Within r²SCAN+U, cubic Sr2CrVO6 (Fm-3m) is found to have an elastic constant C11 of 326 GPa, an elastic constant C12 of 115 GPa and an elastic constant C44 of 122 GPa. AgCdInS3 (Cm) was studied in r²SCAN+rVV10 and r²SCAN, where its elastic constant C11 equals 92.4 GPa, its elastic constant C12 equals 45.9 GPa, its elastic constant C13 equals 52.9 GPa, its elastic constant C22 equals 85.5 GPa, its elastic constant C23 equals 52.2 GPa and its elastic constant C33 equals 79.6 GPa. Within r²SCAN+rVV10 and r²SCAN, C2H6N4O4PRb (Fdd2) is found to have an elastic constant C44 of 11.8 GPa, an elastic constant C55 of 13.4 GPa and an elastic constant C66 of 24.6 GPa. Within r2SCAN meta-GGA, trigonal SrBi2O6 (P-31m) is found to have an elastic constant C11 of 181 GPa, an elastic constant C12 of 95.0 GPa, an elastic constant C13 of 48.5 GPa, an elastic constant C33 of 83.0 GPa, an elastic constant C44 of 36.6 GPa and an elastic constant C15 of 11.6 GPa. Within r2SCAN meta-GGA, tetragonal Gd2Cu2In (P4/mbm) is found to have an elastic constant C11 of 115 GPa, an elastic constant C12 of 51.6 GPa, an elastic constant C13 of 60.1 GPa, an elastic constant C33 of 100 GPa, an elastic constant C44 of 50.2 GPa and an elastic constant C66 of 42.8 GPa. triclinic C26H36N2O4 (P-1) was studied in r²SCAN+rVV10, where its elastic constant C44 equals 13.3 GPa, its elastic constant C55 equals 4.5 GPa, its elastic constant C66 equals 10.0 GPa, its elastic constant C14 equals -5.0 GPa, its elastic constant C15 equals 3.2 GPa and its elastic constant C16 equals -2.9 GPa. Within r²SCAN+U, orthorhombic BaDy2MnO5 (Pnma) is found to have an elastic constant C44 of 55.0 GPa, an elastic constant C55 of 84.8 GPa and an elastic constant C66 of 47.4 GPa. Within r2SCAN meta-GGA, hexagonal Y5Sn3 (P63/mcm) is found to have an elastic constant C11 of 146 GPa, an elastic constant C12 of 43.3 GPa, an elastic constant C13 of 28.2 GPa, an elastic constant C33 of 109 GPa and an elastic constant C44 of 45.1 GPa.